First-principles data

With DFT-HSE06, we obtain for orthorhombic BaF3 (Pmmn, orthorhombic) a computed direct band gap of 3.86 eV.

With r2SCAN+U, we obtain for Mg2MnMoO6 (P1) a computed direct band gap of 0.69 eV.

Calculations on triclinic Ag2Cr2O7 (P-1, triclinic) with DFT-HSE06 yield a computed direct band gap of 2.50 eV and a bandgap calculated with spin–orbit coupling (SOC) of 2.42 eV.

Calculations on KNaMnSi4O10 (P-1) with DFT-HSE06 yield a computed direct band gap of 4.18 eV.

With LAK, we obtain for Ag3VO4 (C2/c) (on the r2SCAN structure) a computed direct band gap of 1.67 eV.

Calculations on aragonite-type LaBO3 with DFT-HSE06 yield a computed direct band gap of 6.72 eV.

With DFT-HSE06, we obtain for monoclinic Rb11Bi5O12 (Cm, monoclinic) a computed direct band gap of 2.06 eV.

With DFT-HSE06, we obtain for CsP2IO8 (C2/m) a computed direct band gap of 3.94 eV, a bandgap calculated with spin–orbit coupling (SOC) of 3.37 eV and a computed minimum direct band gap with spin-orbit coupling of 3.58 eV.

Calculations on Ta2Sb2S7 (Imm2) with DFT-HSE06 yield a computed direct band gap of 0.99 eV, a bandgap calculated with spin–orbit coupling (SOC) of 0.63 eV and a computed minimum direct band gap with spin-orbit coupling of 0.93 eV.

Calculations on Sc2SeS2 (Immm) with DFT-HSE06 yield a computed direct band gap of 2.59 eV, a ρ of 3.39 g/cm3 and an E_hull (compound itself excluded from the hull) of 17 meV/atom.

With DFT-HSE06, we obtain for CaSeO4 (Pbcn) a computed direct band gap of 4.25 eV.

Calculations on triclinic Ba23HgMo8O48 (P-1, triclinic) with r2SCANh yield a computed direct band gap of 3.18 eV and a ρ of 6.16 g/cm3.

With r2SCAN+rVV10, we obtain for monoclinic C8H8O6Zn (C2/c, monoclinic) a computed direct band gap of 3.70 eV.

Calculations on orthorhombic Sr2CdSbP (Cmc21, orthorhombic) with DFT-HSE06 yield a computed direct band gap of 1.03 eV, a bandgap calculated with spin–orbit coupling (SOC) of 0.96 eV and a computed minimum direct band gap with spin-orbit coupling of 0.96 eV.

Calculations on cubic Na2PtH6 (Fm-3m, cubic) with GW (G0W0@r2SCAN) yield a computed direct band gap of 6.89 eV, a quasiparticle weight at the valence band maximum of 0.81, a quasiparticle renormalization factor Z at the CBM of 0.83, a bandgap calculated with spin–orbit coupling (SOC) of 5.90 eV and a computed minimum direct band gap with spin-orbit coupling of 6.73 eV.

With DFT-HSE06, we obtain for K2Cu2MnBr6 (C2/m) a computed direct band gap of 3.03 eV.